Simulation summary

TiNbSi4 [C2/m] was studied in MACE-MPA-0 (machine-learned potential), where its volume per atom equals 14.6 Å³/atom.
Within r2SCAN meta-GGA, Cu2 Ga1 Hf1 [No. 194] is found to have a r2SCAN-calculated adsorption energy E$_{ads}$ for H$_{2}$O of -1.22 eV, a r2SCAN-calculated adsorption energy E$_{ads}$ for NH$_{3}$ of -1.50 eV and a r²SCAN relative adsorption energy ΔΔE_ads(H$_{2}$O − NH$_{3}$) of 0.275 eV.